Simulation summary

[r2SCAN meta-GGA] trigonal AuAgF6 (P312, no. 149): ab-plane effective electron mass = 1.5 m_e, effective mass of electrons along the crystallographic c axis = 1.8 m_e
[r2SCAN meta-GGA] trigonal ScLaTeO6 (P-31c, no. 163): ab-plane effective electron mass = 0.89 m_e, effective mass of electrons along the crystallographic c axis = 2.5 m_e
[r²SCAN+rVV10] trigonal ordered RbSnSb0.5P0.5 (P3m1, no. 156): ab-plane effective electron mass = 0.21 m_e, effective mass of electrons along the crystallographic c axis = 0.90 m_e
[r²SCAN+rVV10] Ca3GeBr2 (Immm): effective electron mass in the a direction = 0.23 m_e, effective mass of electrons along the crystallographic c axis = 0.38 m_e, effective mass of electrons along the crystallographic b axis = 0.93 m_e
[r2SCAN meta-GGA] Ag2Cu2TiS4 (I-42m): ab-plane effective electron mass = 1.9 m_e, effective mass of electrons along the crystallographic c axis = 2.0 m_e
[r²SCAN+rVV10] CsAgZrSeS2 (P21/m): effective mass of electrons along the crystallographic b axis = 0.43 m_e, electron effective mass at 6° from the normal to the bc plane = 1.8 m_e, me* at 6° from c = 4.1 m_e
[r2SCAN meta-GGA] rhombohedral HoRbO2 (R-3m, no. 166): ab-plane effective electron mass = 0.55 m_e, effective mass of electrons along the crystallographic c axis = 0.64 m_e
[r2SCAN meta-GGA] Ca2GeSiN4 (I-4): ab-plane effective electron mass = 0.40 m_e, effective mass of electrons along the crystallographic c axis = 0.37 m_e
[r2SCAN meta-GGA] orthorhombic V4Eu3LaO16 (C222, no. 21): effective electron mass in the a direction = 15 m_e
[r2SCAN meta-GGA] monoclinic Ca3P3N7 (P2/c, no. 13): effective mass of electrons at an angle of 11° to the normal of the ab plane = 0.94 m_e, effective electron mass at 11° to the a direction = 1.9 m_e, effective mass of electrons along the crystallographic b axis = 2.0 m_e
[r²SCAN+rVV10] K2PbHfTe4 (P2/m): effective mass of electrons along the crystallographic b axis = 0.19 m_e, [101]-direction electron mass = 1.6 m_e
[r²SCAN+U] orthorhombic nickel manganite (Imma, no. 74): effective mass of electrons along the crystallographic b axis = 0.85 m_e, effective electron mass in the a direction = 0.85 m_e, effective mass of electrons along the crystallographic c axis = 1.4 m_e
[r²SCAN+U] monoclinic MoYO4 (C2/c, no. 15): effective mass of electrons at an angle of 18° to the normal of the ab plane = 0.86 m_e, effective mass of electrons along the crystallographic b axis = 1.4 m_e, effective electron mass at 18° to the a direction = 2.3 m_e
[r2SCAN meta-GGA] CaZr2F10 (C2/c): effective electron mass at 5° to the a direction = 2.1 m_e, effective mass of electrons at an angle of 5° to the normal of the ab plane = 4.4 m_e
[r2SCAN meta-GGA] monoclinic Sn2MgF6 (P2_1/c, no. 14): effective mass of electrons along the crystallographic b axis = 0.97 m_e, effective electron mass at 8° to the a direction = 1.0 m_e, effective mass of electrons at an angle of 8° to the normal of the ab plane = 1.9 m_e
[r²SCAN+rVV10] monoclinic RbGeVSe3 (P2_1/m, no. 11): effective mass of electrons along the crystallographic b axis = 3.0 m_e, me* at 16° from c = 5.8 m_e, electron effective mass at 16° from the normal to the bc plane = 13 m_e
[r²SCAN+rVV10] orthorhombic SnAu2BaS4 (I222, no. 23): effective electron mass in the a direction = 0.32 m_e, effective mass of electrons along the crystallographic b axis = 0.45 m_e, effective mass of electrons along the crystallographic c axis = 0.48 m_e
[r²SCAN+U] monoclinic Ni3Ba2O8 (C2/m, no. 12): effective mass of electrons along the crystallographic b axis = 1.6 m_e, me* at 6° from c = 8.6 m_e, electron effective mass at 6° from the normal to the bc plane = 12 m_e
[r²SCAN+rVV10] Rb3VS4 (Pnma): effective electron mass in the a direction = 2.1 m_e, effective mass of electrons along the crystallographic c axis = 3.7 m_e, effective mass of electrons along the crystallographic b axis = 4.0 m_e
[r2SCAN meta-GGA] monoclinic Be2GeCl6 (C2/c, no. 15): electron effective mass at 10° from the normal to the bc plane = 0.78 m_e, effective mass of electrons along the crystallographic b axis = 1.3 m_e, me* at 10° from c = 9.0 m_e
[r2SCAN meta-GGA] trigonal CaSnP2O8 (P-3, no. 147): ab-plane effective electron mass = 0.65 m_e, effective mass of electrons along the crystallographic c axis = 0.58 m_e
[r²SCAN+U+rVV10] CrNp2Cl8 (C2/m): effective mass of electrons along the crystallographic b axis = 22 m_e, me* at 4° from c = 27 m_e, electron effective mass at 4° from the normal to the bc plane = 43 m_e
[r²SCAN+rVV10] monoclinic ScTb2Na3Te6 (C2/m, no. 12): effective mass of electrons along the crystallographic b axis = 0.45 m_e, effective electron mass at 4° to the a direction = 0.48 m_e, effective mass of electrons at an angle of 4° to the normal of the ab plane = 0.78 m_e
[r²SCAN+rVV10] monoclinic PuFr2O2Cl4 (C2/m, no. 12): effective mass of electrons along the crystallographic b axis = 7.3 m_e, effective mass of electrons along the crystallographic c axis = 34 m_e
[r²SCAN+rVV10] triclinic SnCs3PS7 (P-1, no. 2): effective electron mass at 2° to the a direction = 1.2 m_e, electron effective mass along a direction 11° from [1−1−1] = 2.3 m_e, electron effective mass along a direction 25° from [01−1] = 4.1 m_e
[r²SCAN+rVV10] monoclinic ScRbGeS3 (P2_1/m, no. 11): effective mass of electrons along the crystallographic b axis = 0.21 m_e, effective electron mass at 9° to the a direction = 3.5 m_e, effective mass of electrons at an angle of 9° to the normal of the ab plane = 4.7 m_e
[r2SCAN meta-GGA] tetragonal Pu3BiK4O12 (I4/mmm, no. 139): ab-plane effective electron mass = 1.0 m_e, effective mass of electrons along the crystallographic c axis = 1.9 m_e
[r2SCAN meta-GGA] tetragonal ZnK2Cl2F2 (I4/mmm, no. 139): ab-plane effective electron mass = 0.58 m_e, effective mass of electrons along the crystallographic c axis = 0.42 m_e
[r2SCAN meta-GGA] monoclinic PdCaSrO3 (C2/m, no. 12): effective mass of electrons along the crystallographic b axis = 0.18 m_e, electron effective mass at 3° from the normal to the bc plane = 3.4 m_e, me* at 3° from c = 8.1 m_e
[r²SCAN+rVV10] monoclinic Sn2UNa3Se6 (C2/m, no. 12): effective mass of electrons along the crystallographic b axis = 8.7 m_e, electron effective mass along a direction 14° from [10−1] = 10 m_e, electron effective mass along a direction 15° from [101] = 22 m_e
[r2SCAN meta-GGA] orthorhombic barium nitridoborate (Immm, no. 71): effective mass of electrons along the crystallographic b axis = 0.88 m_e, effective electron mass in the a direction = 0.95 m_e, effective mass of electrons along the crystallographic c axis = 2.0 m_e
[r2SCAN meta-GGA] monoclinic NpCa5N5 (C2/m, no. 12): effective mass of electrons along the crystallographic b axis = 2.9 m_e, me* at 3° from c = 8.2 m_e, electron effective mass at 3° from the normal to the bc plane = 16 m_e